* PdGa3Sn [P21/m, monoclinic]: PET-MAD-S 1.6 (machine-learned potential) conventional cell volume (Z = 2) 186.4 Å³, volume per atom 18.64 Å³
* MgZn3S4 [Pm]: PET-OMat-S (machine-learned potential) conventional cell volume 167.5 Å³, number of formula units Z 1, volume per atom 20.93 Å³
* Sc3GaN4 [I4/mmm]: PBEsol conventional cell volume 173.5 Å³, number of formula units Z 2
* CuAg3Au4 [I4/mmm]: r2SCAN conventional cell volume (16 atoms) 267.0 Å³
* Os2Si3 [Pbcn]: HSEsol conventional cell volume 546.0 Å³, number of formula units Z 8
* BiSbTe5 [Cm, monoclinic]: LDA conventional cell volume (Z = 2) 482.1 Å³
* FePt3 [Cmmm]: r2SCAN conventional cell volume 117.8 Å³, number of formula units Z 2
* BiSbP2O10 [P-1, triclinic]: PBE conventional cell volume 190.9 Å³, number of formula units Z 1, volume per atom 13.63 Å³
* Zr3Au2Ga [P4/mmm]: OFR2 conventional cell volume 112.3 Å³, number of atoms in the cell 6
* Hf2TiZrN4 [P2/m, monoclinic]: r2SCAN conventional cell volume 90.15 Å³, number of formula units Z 1
* CsCrS2 [P-1, triclinic]: r2SCAN conventional cell volume (Z = 2) 246.9 Å³
* La2Rh3CuAl4 [P-4m2, tetragonal]: r2SCAN conventional cell volume (10 atoms) 188.6 Å³
* ordered Sn0.375Ge0.625 [P3m1, trigonal]: PET-OMat-S (machine-learned potential) conventional cell volume 228.2 Å³, number of atoms in the cell 8, volume per atom 28.53 Å³
* PbSnSSe [C2, monoclinic]: PBEsol conventional cell volume (Z = 8) 833.4 Å³
* MgSiTe3 [C2/m]: r²SCAN+rVV10 conventional cell volume 641.0 Å³, number of formula units Z 4
* tetragonal barium tungsten oxide: PBE0 conventional cell volume (Z = 4) 406.3 Å³
* KScTeSe [P1, triclinic]: rev-vdW-DF2 conventional cell volume 345.6 Å³, number of formula units Z 3
* La4SiTe3 [I4/mmm, tetragonal]: r²SCAN+rVV10 conventional cell volume (16 atoms) 528.3 Å³
* InAl5P2As4 [P3m1, trigonal]: SevenNet-0 (machine-learned potential) conventional cell volume 281.3 Å³, number of formula units Z 1, volume per atom 23.44 Å³
* In4Ga2P3As3 [P3m1, trigonal]: AM05 conventional cell volume (12 atoms) 300.9 Å³, volume per atom 25.07 Å³
* Rb2CdSiS4 [I-42m, tetragonal]: HSEsol conventional cell volume 404.6 Å³, number of atoms in the cell 16, volume per atom 25.29 Å³
* Hf5CN4 [I4/mmm, tetragonal]: PET-OMat-S (machine-learned potential) conventional cell volume 236.8 Å³, number of atoms in the cell 20
* LaPt [Cmcm]: r²SCAN+D4 conventional cell volume 200.4 Å³, number of atoms in the cell 8
* Cs4PbMnTe4 [I-4, tetragonal]: PBE conventional cell volume 933.4 Å³, number of atoms in the cell 20